[HSE06 + SOC] hexacelsian (barium aluminosilicate) (P-3), p-type carriers (remark: The holes are so heavy that they may hop rather than move in bands, which the calculation assumes): max. power factor/τ (T = 300 K) = 14 ×10¹⁰ W/(m K² s), max. power factor/τ (T = 600 K) = 15 ×10¹⁰ W/(m K² s), max. power factor/τ (T = 900 K) = 15 ×10¹⁰ W/(m K² s)
[derived from the RPA on the volume (on r2SCAN's orbitals)] magnesium cyanamide (MgCN2) (Pnma): mass density ρ within the random phase approximation (RPA) = 2.54 g cm⁻³
[r2SCAN with HSE06 band edges] ZnBeGe2As4 (I-4), Li on the Be site (Li_{Be}), in the growth that favours it most: defect formation energy at mid-gap = 0.27 eV
[r²SCAN] Zn2Pd3Ti (P4/mmm): plasma frequency = 4.70 eV, rms band velocity at the Fermi level = 5.78 ×10⁵ m/s, electrical resistivity times electron MFP = 14.1 ×10⁻¹⁶ Ω m², min. plasma freq. = 4.47 eV, maximum plasma frequency = 5.14 eV, ρλ along the most favorable axis = 13.9 ×10⁻¹⁶ Ω m²
[r2SCAN+rVV10] Bi2Te3 (0001) covered by SrSn2As2 (0001): shortest interfacial contact distance = 3.48 Å
[PBEsol+DMFT] Ga2TiCd (P4/mmm): largest persistent d-electron local moment in the paramagnet = 0.137 μ_B, max. instantaneous d moment = 1.680 μ_B, mass enhancement factor = 1.149
[r²SCAN] GeSi10C (P3m1), +0.75% biaxial strain in the (11-20) plane: lowest optical phonon frequency at Γ (imaginary shown as negative) = 69.99 cm⁻¹
[GGA-PBEsol] HgCdAg4Br8 (Amm2): average volume per atom = 30.7 Å³ per atom
[r2SCAN+U+rVV10] Ni(UO2)2(AsO4)2·12H2O (P-1): C45 = 0.2 GPa, C46 = 0.4 GPa, C56 = -1.3 GPa
[r2SCAN with HSE06 band edges] Mo2InBi3O12 (C2/c), Pb on the Bi site (Pb_{Bi}), site 4e at 0 0.16 0.25, in the growth that favours it most: formation energy in the 0 charge state with the Fermi level at the valence band maximum = 1.49 eV, formation energy in the -1 charge state with the Fermi level at the valence band maximum = 2.43 eV
[r2SCAN+rVV10] Ag2RhBr6 (P-31m): V_zz at the Ag nucleus = 1.33 ×10²¹ V/m², η of the EFG at Ag = 0.00, V_zz at the Rh nucleus = 1.73 ×10²¹ V/m², η of the EFG at Rh = 0.00, V_zz at the Br nucleus = 28.9 ×10²¹ V/m², η of the EFG at Br = 0.13
[r2SCAN+rVV10] Ca2BaS3 (P-3m1) (remark: without LO-TO splitting): maximum zone-center phonon frequency (no LO-TO splitting) = 307 cm⁻¹
[r²SCAN] AuTaTiN (P-3m1): average volume per atom = 13.9 Å³ per atom
[r2SCAN+rVV10 with HSE06 band edges] CuNbO3 (110) covered by AgI (110), lattice match 2: ΔE_v (AgI relative to CuNbO3) = 0.515 eV, ΔE_c (AgI relative to CuNbO3) = 0.550 eV
[HSE] (100) Ag2GeTe2Se surface (Cmc21), outermost layer Te, subsurface Ag, from the bulk band edges: surface ionization potential = 5.26 eV
[r²SCAN] PdBaP2O7 (Pnma): m_e* along b = 3.9 m₀, effective electron mass in the c direction = 14 m₀
[r2SCAN+rVV10] Al2PbSe2S2 (Cccm): V_zz at the Pb nucleus = -9.90 ×10²¹ V/m², η of the EFG at Pb = 0.29, V_zz at the Al nucleus = -1.18 ×10²¹ V/m², η of the EFG at Al = 0.33, absolute value of eQV_zz/h at the aluminum nucleus = 4.18 MHz, highest pure quadrupole resonance frequency of aluminum = 1.23 MHz
[r2SCAN+rVV10] TaWTeSe3 (Pm): theoretical E_g (direct) = 0.31 eV, theoretical E_g (with SOC) = 0.07 eV
[r²SCAN] Y3NdS6 (P21/m): electron band mass = 0.75 m₀
[r²SCAN] Hf6CoPd2 (Amm2), (010) surface, 13.7 Å film: average nearest-neighbor distance ⟨d_NN⟩ = 2.653 Å, slab thickness d between the centres of the outermost atoms = 11.71 Å, minimum distance between any two atoms = 2.510 Å
[r²SCAN] Ga4CaSr (Imm2): C11 = 97.3 GPa, C12 = 25.3 GPa, C13 = 35.4 GPa, C22 = 93.7 GPa, C23 = 31.0 GPa, C33 = 87.2 GPa
[r2SCAN+rVV10] amorphous Al0.6Sr0.4O1.3 (remark: a learned potential made the glass): Cahill-Pohl minimum thermal conductivity at 300 K = 0.98 W/(m K), Cahill-Pohl minimum thermal conductivity at high temperature = 1.1 W/(m K), speed of sound (longitudinal) = 5.70 km/s, transverse sound velocity = 3.09 km/s
[r²SCAN] La3Ni4Zn7 (C2/m): ε_2 at 3 eV excluding the intraband (Drude) term = 12, ε_2 at 5 eV excluding the intraband (Drude) term = 5.9
[r2SCAN shifted to the HSE06 gap + SOC] SnBiCsCl6 (P312): direct absorption onset at α = 1 μm⁻¹ = 3.76 eV, theoretical onset–gap separation (E_onset − E_gap) = 0.83 eV, direct absorption onset at α = 10 μm⁻¹ = 3.86 eV, optical absorption coefficient for vertical transitions at a wavelength of 589 nm = 0.00 per μm, photovoltaic efficiency limit of a 0.5 μm film from direct optical transitions = 1.6 %